Simulation summary

Crystal & Symmetry & Theory & Remark & Result \\
\hline
MnHf4 & I4/m, No. 87 & PET-OMat-S (machine-learned potential) & - & unit cell volume (Z = 2) 198.0 Å³ \\
Sr2FeO4 & I4/mmm & DFT-r2SCAN & - & unit-cell volume (Z = 2) 182.6 Å³ \\
Al3Cu2Sr4 & C2/m, No. 12 & DFT-r2SCAN & - & conventional cell volume 508.3 Å³; number of atoms in the cell 18; volume per atom 28.24 Å³ \\
Y5BeS4 & I4/m & DFT-r2SCAN & - & volume of the conventional unit cell 429.8 Å³; number of atoms in the cell 20 \\
FeBiO3 & P4mm, No. 99 & DFT-PBEsol & not the ground state & conventional cell volume 65.53 Å³; number of formula units Z 1 \\
FeLa4Sb2Se10 & Pbcm, No. 57 & revPBE & - & unit cell volume 1790 Å³; number of formula units Z 4 \\
In2AlGaTe4 & Cm & DFT-PBEsol & - & volume of the unit cell 472.1 Å³; number of formula units Z 2 \\
Pb4SSe3 & Pmm2 & r2SCAN+rVV10 & - & unit cell volume 225.4 Å³; number of formula units Z 1; volume per atom 28.18 Å³ \\
NbPd2 & Immm & DFT (LDA) & - & cell volume 89.66 Å³; number of formula units Z 2 \\
ordered GeZr0.5Ti0.5O3 & Fm-3m, No. 225 & PET-MAD-S 1.6 (machine-learned potential) & - & unit-cell volume 506.6 Å³; number of atoms in the cell 40 \\
Tl2Si2O7 & P21/c, No. 14 & DFT-r2SCAN & - & cell volume (Z = 2) 280.3 Å³; volume per atom 12.74 Å³ \\
C6O3N6 & P212121, No. 19 & r2SCAN+rVV10 & - & conventional cell volume (Z = 4) 846.6 Å³; volume per atom 14.11 Å³ \\